Computed values

Compound  Symmetry  Method  Remark  Result
BaYAgSe3  Cmcm, #63  HSE06  -  net moment per formula unit 0.00 μB
Y4Ga2O  I4/mmm, #139  r²SCAN  -  net moment per formula unit 0.00 μB
Eu3S2F4  I4/mmm, #139  r²SCAN  -  net magnetic moment 19.00 μB per formula unit
TiO2  C2  r²SCAN  -  magnetic moment 0.00 μB/formula unit
Cs2KCr2Br7  I4/mmm, #139  r2SCAN+U+rVV10  -  total spin moment 8.00 μB/formula unit
Ti5NbC4  C2/m, #12  r²SCAN  the magnetic order is undecided  total magnetic moment 0.63 μB per formula unit
Zn2SnSiP4  I-4, #82  r2SCANh  -  magnetic moment 0.00 μB per formula unit
CrVO4-type InPO4  -  optB86b-vdW  -  magnetic moment 0.00 μB/formula unit
CsBiMn4Te3  Amm2  HSE06  -  total magnetic moment per formula unit 0.00 μB
MnAlIn  Imma, #74  r²SCAN  not the ground state  net moment per formula unit 2.87 μB
Mn3SSe2  C2/m  LDA  -  total magnetic moment per formula unit 0.00 μB
Nb2VTe2Se4  P3m1, #156  r2SCAN+rVV10  -  total magnetic moment per formula unit 0.7 μB